Computed values

When an In₃IrCa₃Ge₂(101̄0) slab (P6̄2m) (6.3 Å film) is calculated with r²SCAN, the workfunction is 3.53 eV.
We ran r²SCAN on a Ru₃Co(202̄1) slab (P6₃/mmc) and found that its workfunction is 4.95 eV.
When a Fe₆Ta₇(101̄1) slab (R3̄m) (outermost layer Ta, subsurface Fe) is calculated with r²SCAN, the workfunction is 4.29 eV.
We ran LDA on the (101) surface of Hf2TiGe2 (P4/mbm) (9.8 Å film) and found that its workfunction is 3.77 eV.
When a Rh₄NiSi₂(0001) slab (R3̄m) is calculated with r²SCAN, the workfunction is 4.41 eV.
We ran r²SCAN on a V₃GeC(130) slab (Cmcm) (outermost layer Ge, subsurface 3 V) and found that its workfunction is 4.53 eV.
We ran r²SCAN on the (101) surface of CaPd2As2 (I4/mmm) (ending in half a plane of Ca over Pd) and found that its workfunction is 2.92 eV.
When an InNi₆Sc₁₂(321) slab (Im3̄) is calculated with r²SCAN, the workfunction is 3.57 eV.
When the (001) surface of Ti4CuAu3 (Pmma) is calculated with r²SCAN, the workfunction is 4.56 eV.
When a GaAgSe₂(010) slab (Pmn2₁) (outermost layer Se, subsurface Ag) is calculated with r²SCAN+rVV10, the workfunction is 5.00 eV.
We ran r²SCAN+rVV10 on the (171) surface of Zr2CuGe4 (Cmcm) and found that its workfunction is 4.46 eV.
We ran r²SCAN on the (151) surface of Ni5Pd (Cmmm) and found that its workfunction is 4.61 eV.
We ran GGA-PBEsol on a Ni₂PtCo(110) slab (P4mm) (5.5 Å film) and found that its workfunction is 5.20 eV.
When an Os₃Zr₃BP₂(101̄0) slab (P6̄2m) is calculated with GGA-PBEsol, the workfunction is 3.88 eV.
We ran r²SCAN on a PdMn₃N antiperovskite(111) slab (outermost layer N, subsurface Mn₃Pd) and found that its workfunction is 5.07 eV.
When a Sn₈Co₂Sr(001) slab (Cccm) (outermost layer Sr₂Sn₂, subsurface Sn) is calculated with r²SCAN, the workfunction is 3.26 eV.
We ran BEEF-vdW on a (001) film of TiCo (about 8 Å thick) and found that its workfunction is 4.47 eV.
When a CuPt₂Sr₂(001) slab (Immm) is calculated with r²SCAN, the workfunction is 2.14 eV.
When a Li₅Si₂(101̄1) slab (R3̄m) is calculated with r²SCAN+rVV10, the workfunction is 2.52 eV.
When a Ga₂Au₂ZrHf(101̄0) slab (P6̄m2) (outermost layer 2 Ga, subsurface HfZr) is calculated with r²SCAN, the workfunction is 4.84 eV.
When the (102) surface of ScMgPt2Ga4 (Amm2) (ending in Sc over Ga) is calculated with r²SCAN, the workfunction is 3.84 eV.
When a Nb₆Sr₇O₂₁(011̄2) slab (R3̄) (outermost layer half a layer of O, subsurface SrO) is calculated with r²SCAN, the workfunction is 2.30 eV.
When a Fe₂Sc(111) slab (Fd3̄m) (outermost layer Sc, subsurface 3 Fe) is calculated with r²SCAN, the workfunction is 2.61 eV.
We ran r²SCAN on an Y₄Ge₃(211) slab (I4̄3d) (outermost layer Y, subsurface Y and Ge) and found that its workfunction is 2.43 eV.